Crystal	Space group	System	Functional	Remark	Result
YNi4Ga8	#139	-	r²SCAN	-	perceptual lightness L* 77; a* (CIELAB colour) -2; CIELAB b* 1; CIELAB chroma C* 2
Sc3Ni8Ge	R3m	-	r²SCAN	-	3d orbital population per Sc atom (occupied states) 2.0; centre of gravity of the occupied Sc 3d states with respect to the Fermi energy -2.44 eV; 3d orbital population per Ni atom (occupied states) 8.9; centre of gravity of the occupied Ni 3d states with respect to the Fermi energy -2.05 eV; 4s orbital population per Ge atom (occupied states) 1.5; centre of gravity of the occupied Ge 4s states with respect to the Fermi energy -9.21 eV
MgSn2O3	C2/m	-1% biaxial strain in the (001) plane	PET-MAD-S 1.6+D3(BJ) (machine-learned potential)	-	volume 16 Å^3/atom
In(110) (I4/mmm) on Nb3Te4(10-10) (P63/m), coincidence cell 2	-	-	r2SCAN+rVV10	-	separation work 1.18 J/m²; shortest nearest-neighbour distance across the interface 2.88 Å
Si4C4O	#164	-	r²SCAN	-	volume 10 Å^3/atom
Pd2CoNi	#12	-	SevenNet-l3i5 (machine-learned potential)	-	bulk modulus K 171 GPa
Ba2AgF6	#64	-	HSE	-	theoretical VBM–CBM gap 2.7 eV
MnCo4Al5	#123	(110) surface	r²SCAN	-	electron work function 4.9 eV
FeAlTeO6	#163	(10-13) surface	r2SCAN+U	may be polar	specific surface energy 1.3 J/m²
Zr2W3B3	P21/m	-	r²SCAN	-	D_calc 12.14 g/cm³; E_hull (compound itself excluded from the hull) 62 meV atom⁻¹; E_coh per atom 7.29 eV/atom; density of states at the Fermi level 0.26 per eV per atom
Ag4SbS5	#87	-	r²SCAN	-	bare plasma frequency ωpl 3.39 eV; Fermi velocity vF (rms) 4.25 ×10⁵ m/s; interconnect figure of merit ρλ 19.7 ×10⁻¹⁶ Ω m²; min. plasma freq. 2.35 eV; maximum plasma energy ħω_p 4.84 eV; electrical resistivity times electron mean free path (ρ·λ) for transport along the best axis 10.6 ×10⁻¹⁶ Ω m²
Sr2InAl3	#8	-	r²SCAN	-	Fermi velocity (RMS average) 5.63 10⁵ m/s; plasma frequency for light polarized along a 2.16 eV; plasma frequency along the b axis 3.09 eV; c-axis plasma energy ħω_p 1.93 eV
NaNi2RuO6	#146	-	r2SCAN+U	-	E_above_hull 102 meV atom⁻¹; D_calc 5.46 g/cm³
argutite (GeO2)	-	3d5/2 core orbital of germanium	HSE	-	binding energy EB (E_VBM = 0) 28.89 eV
Ni2SiGe	#225	8 GPa	GGA-PBEsol	-	density of states within about 0.2 eV of the Fermi energy 0.366 states/eV per atom; average vF 6.576 10⁵ m/s
(C6H4O2)(C6I2F4)	P-1	-	r2SCAN+rVV10	-	magnitude of CQ(I) 2122 MHz; highest-frequency I NQR line 636 MHz